First-principles data

Calculations on Ca3AgHf3F20 in P63/m, #176 with DFT (r2SCAN) yield a zz component of the Ag electric-field-gradient tensor in its principal axis system of 25.4 ×10²¹ V/m², a (Vxx − Vyy)/Vzz at the Ag site of 0.00, a zz component of the Ca electric-field-gradient tensor in its principal axis system of 2.58 ×10²¹ V/m², a (Vxx − Vyy)/Vzz at the Ca site of 0.90, a magnitude of CQ(Ca) of 2.54 MHz and a highest ν_NQR(Ca) of 0.497 MHz.

Calculations on Ca2Sc4P3O2 in I4/mmm with DFT (r2SCAN) yield a zz component of the Ca electric-field-gradient tensor in its principal axis system of -2.49 ×10²¹ V/m², a (Vxx − Vyy)/Vzz at the Ca site of 0.00, a magnitude of CQ(Ca) of 2.46 MHz, a highest ν_NQR(Ca) of 0.527 MHz, a zz component of the Sc electric-field-gradient tensor in its principal axis system of -4.98 ×10²¹ V/m² and a (Vxx − Vyy)/Vzz at the Sc site of 0.61.

Calculations on Cs2CrCl4 in I4/mmm, #139 with r2SCAN+U+rVV10 yield a zz component of the Cs electric-field-gradient tensor in its principal axis system of -0.23 ×10²¹ V/m², a (Vxx − Vyy)/Vzz at the Cs site of 0.00, a magnitude of CQ(Cs) of 0.019 MHz, a highest ν_NQR(Cs) of 0.004 MHz, a zz component of the Cr electric-field-gradient tensor in its principal axis system of 5.09 ×10²¹ V/m² and a (Vxx − Vyy)/Vzz at the Cr site of 0.00.

Calculations on La2Ni2In3 in C2/m, #12 with DFT (r2SCAN) yield a zz component of the La electric-field-gradient tensor in its principal axis system of 11.2 ×10²¹ V/m², a (Vxx − Vyy)/Vzz at the La site of 0.83, a magnitude of CQ(La) of 56.0 MHz, a highest ν_NQR(La) of 11.1 MHz, a zz component of the Ni electric-field-gradient tensor in its principal axis system of -2.23 ×10²¹ V/m² and a (Vxx − Vyy)/Vzz at the Ni site of 0.99.

With DFT (r2SCAN), we obtain for LaAuZn2In in I-4m2, #119 a zz component of the La electric-field-gradient tensor in its principal axis system of 3.85 ×10²¹ V/m², a (Vxx − Vyy)/Vzz at the La site of 0.00, a magnitude of CQ(La) of 19.2 MHz, a highest ν_NQR(La) of 4.11 MHz and a zz component of the Zn electric-field-gradient tensor in its principal axis system of 0.67 ×10²¹ V/m².

With r2SCAN+rVV10, we obtain for C5H3Br2Cl2HgN in P21/c a zz component of the N electric-field-gradient tensor in its principal axis system of -7.42 ×10²¹ V/m², a (Vxx − Vyy)/Vzz at the N site of 0.26, a magnitude of CQ(N) of 3.67 MHz and a highest ν_NQR(N) of 2.99 MHz.

Calculations on Cs4N2Br3 in C2/c, #15 with r2SCAN+rVV10 yield a zz component of the N electric-field-gradient tensor in its principal axis system of 9.48 ×10²¹ V/m², a (Vxx − Vyy)/Vzz at the N site of 0.08, a magnitude of CQ(N) of 4.69 MHz and a highest ν_NQR(N) of 3.61 MHz.

With DFT (r2SCAN), we obtain for CsK2Sc(PO4)2 in P-3m1, #164 a zz component of the Cs electric-field-gradient tensor in its principal axis system of -0.27 ×10²¹ V/m², a (Vxx − Vyy)/Vzz at the Cs site of 0.00, a magnitude of CQ(Cs) of 0.022 MHz, a highest ν_NQR(Cs) of 0.005 MHz, a zz component of the K electric-field-gradient tensor in its principal axis system of 0.31 ×10²¹ V/m² and a (Vxx − Vyy)/Vzz at the K site of 0.00.